r²SCAN gives monoclinic Sc5MoN6 (C2/m, No. 12) a magnetic moment of 0.00 μ_B/atom.
r²SCAN gives orthorhombic Sc2Fe3Ga4 (Cmc21, No. 36) (spin-unpolarized) a computed bandgap energy of 0.00 eV.
r2SCAN+U gives orthorhombic Y2CrVO8 (F222, No. 22) an energy above the hull (EAH) of 1 meV/atom and a calculated density of 4.27 g cm⁻³.
r²SCAN predicts that orthorhombic GdCuO3 (Pnma, No. 62) (absolute temperature 600 K) has a median speed of heat-carrying phonons along the highest-κ direction of 2.4 km s⁻¹ and a median heat-carrier lifetime in the most thermally conductive direction of 5.7 ps.
r2SCAN+U predicts that triclinic ZnSc2VO6 (P1, No. 1) has a band gap pressure coefficient of -10.1 meV/GPa, a computed slope of Eg versus the natural logarithm of volume of 1.48 eV, a computed V(∂Eg^dir/∂V) of 0.76 eV, a volume scaling exponent of the magnetic moment of 0.30 and a bulk modulus of 146 GPa.
HSE06, as a correction to r2SCAN+rVV10 gives the (110) face of tetragonal AlPSeS3 (P-4, No. 81) a surface IP (HSE06, most stable facet) of 7.26 eV and a surface electron affinity (EA) from the HSE06 hybrid functional of 4.51 eV.
r²SCAN gives SrCaGa4O8 (Imm2) (at 300 K) a lattice contribution to the thermal conductivity parallel to a of 1.7 W/(m·K), a lattice contribution to the b-axis thermal conductivity of 1.5 W/(m·K) and a κph ∥ c of 1.7 W/(m·K).
r2SCAN + SOC gives BaScSe2F (P4/mmm) a S (undoped, 600 K) of -134 μV K⁻¹ and a S (undoped, 900 K) of -112 μV K⁻¹.
HSE06 with r2SCAN's spin-orbit shift gives ZrSe3 on BiITe a computed Eg(BiITe) of 1.17 eV and a computed Eg(ZrSe3) of 1.22 eV.
r2SCAN+U gives LiFe(HPO3)2 (I-42d) a lithium electric field gradient (Vzz) of 0.172 ×10²¹ V/m², a (Vxx − Vyy)/Vzz at the Li site of 0.14, an unsigned quadrupole coupling constant (QCC) of Li of 0.167 MHz, a frequency of the uppermost Li NQR line of 0.084 MHz, an iron electric field gradient (Vzz) of -3.18 ×10²¹ V/m² and a (Vxx − Vyy)/Vzz at the Fe site of 0.00.
r2SCAN+rVV10 gives monoclinic Pt2SnSe6 (C2/m, No. 12) a heat of formation of -0.46 eV per atom.
Meep, on r2SCAN predicts that Sr2Rh4PtB4 (Fmmm) has an extinction ratio of the wire-grid polarizer at 365 nm of 21.4 dB and an optical transmittance of the wire grid at a wavelength of 365 nm of 65 %.